monoclinic Sm$_{2}$Dy$_{3}$Ge$_{4}$ (P2$_{1}$/c) | DFT-r2SCAN (remark: 4f moments left out) | magnetic moment 0.00 μB per formula unit
cubic Rh$_{2}$TiGa (Fm$\bar{3}$m) | r2SCANh | magnetic moment 0.00 μB per formula unit
trigonal CaMn$_{2}$Co$_{5}$ (P$\bar{3}$m1) | DFT-r2SCAN (remark: the magnetic order is undecided) | magnetic moment 16.17 μB per formula unit
orthorhombic BaNiF$_{4}$ (Cmc2$_{1}$) | DFT-PBEsol (remark: other calculations of this phase find no net moment) | magnetic moment 2.00 μB per formula unit
AgCoNbO4 (P4322) | DFT-r2SCAN | magnetic moment 0.00 μB per formula unit
tetragonal Pt$_{5}$Ni (P4/mmm) | OFR2 (remark: doubtful) | magnetic moment 1.37 μB per formula unit
rhombohedral LiOH (R3m) | r2SCAN+D4 | magnetic moment 0.00 μB per formula unit
Y3CoNi2 (P4/mmm) | DFT-r2SCAN (remark: other calculations of this phase find no net moment) | magnetic moment 1.13 μB per formula unit
tetragonal Y$_{2}$AuIn (P4/mmm) | DFT-PBE | magnetic moment 0.00 μB per formula unit
Sr2ScVO6 (R32) | DFT-r2SCAN | magnetic moment 0.00 μB per formula unit
trigonal SrIr$_{2}$P$_{2}$ (P3$_{2}$21) | DFT-r2SCAN | magnetic moment 0.00 μB per formula unit
CaPt (Cmcm) | DFT-r2SCAN | magnetic moment 0.00 μB per formula unit
Ir3Co4 (R3m) | BEEF-vdW (remark: another spin order may be lower) | magnetic moment 6.82 μB per formula unit
monoclinic CeCoAl (C2/m) | DFT-r2SCAN | magnetic moment 0.00 μB per formula unit
rhombohedral CoNiSi$_{4}$ (R$\bar{3}$m) | DFT-r2SCAN | magnetic moment 0.00 μB per formula unit
monoclinic Ca$_{3}$La$_{2}$Pd$_{2}$ (C2/c) | DFT-r2SCAN | magnetic moment 0.00 μB per formula unit
tetragonal Zr$_{4}$PbBi (I4mm) | DFT-r2SCAN | magnetic moment 0.00 μB per formula unit
tetragonal Y$_{2}$BiO$_{2}$ (I4/mmm) | r2SCAN+rVV10 | magnetic moment 0.00 μB per formula unit
rhombohedral Bi$_{7}$Te$_{8}$Se$_{2}$Cl$_{2}$ (R$\bar{3}$m) | r2SCAN+rVV10 | magnetic moment 0.00 μB per formula unit
tetragonal HfCd (P4/nmm) | r2SCAN+rVV10 | magnetic moment 0.00 μB per formula unit
orthorhombic Ca$_{2}$MnO$_{3}$ (Immm) | PBE0 | magnetic moment 0.00 μB per formula unit
trigonal InGaTe (P3m1) | DFT-r2SCAN | magnetic moment 0.00 μB per formula unit
rhombohedral B$_{2}$S$_{3}$ (R3) | DFT-r2SCAN | magnetic moment 0.00 μB per formula unit
cubic VRh (Pm$\bar{3}$m) | LDA+SOC | magnetic moment 1.52 μB per formula unit